Simulation summary

According to DFT-r2SCAN, WSn2 (#140) has a unit cell volume of 249.7 Å³ and a number of formula units Z of 4. According to DFT-PBEsol, Li2YSbTe3Se (Pm) has a unit cell volume (8 atoms) of 210.7 Å³. According to DFT-r2SCAN, Li3Cl2At (#44) has a unit cell volume (Z = 2) of 299.2 Å³ and a volume per atom of 24.94 Å³. At the DFT-r2SCAN level, TlScSnF6 (#143) shows a unit cell volume of 157.0 Å³ and a number of atoms in the cell of 9. At the PET-MAD-S 1.6 (machine-learned potential) level, Sn5S2Te3 (#139) shows a unit cell volume of 592.0 Å³, a number of formula units Z of 2 and a volume per atom of 29.60 Å³. At the DFT-r2SCAN level, LuPdSn (#189) shows a unit cell volume of 187.1 Å³, a number of formula units Z of 3 and a volume per atom of 20.79 Å³. At the DFT-r2SCAN level, SrAgAuZn2 (#44) shows a unit cell volume (10 atoms) of 214.1 Å³. At the DFT-PBEsol level, KCrPO4 (C2/c) shows a unit cell volume (28 atoms) of 387.2 Å³ and a volume per atom of 13.83 Å³. At the DFT-r2SCAN level, Al2PbSnO6 (#123) shows a unit cell volume of 137.2 Å³ and a number of formula units Z of 1. According to DFT-r2SCAN, Cu2ZrSn (#194) has a unit cell volume of 134.6 Å³ and a number of formula units Z of 2. At the r²SCAN+rVV10 level, CrIr2O7 (#14) shows a unit cell volume of 422.4 Å³ and a number of formula units Z of 4. At the r²SCAN+rVV10 level, Ba2InBi2 (#36) shows a unit cell volume (Z = 4) of 832.8 Å³ and a volume per atom of 41.64 Å³. At the DFT-r2SCAN level, Hf2NbFe (#164) shows a unit cell volume of 1384 Å³, a number of formula units Z of 19 and a volume per atom of 18.21 Å³. At the DFT-r2SCAN level, Ag5BiO4 (#14) shows a unit cell volume of 659.2 Å³ and a number of atoms in the cell of 40. According to SevenNet-0+D3(BJ) (machine-learned potential), GaAl3As2P2 (#6) has a unit cell volume of 171.6 Å³ and a number of formula units Z of 1. At the MACE-MPA-0 (machine-learned potential) level, HfZr3O8 (C222) shows a unit cell volume of 355.6 Å³ and a number of atoms in the cell of 24.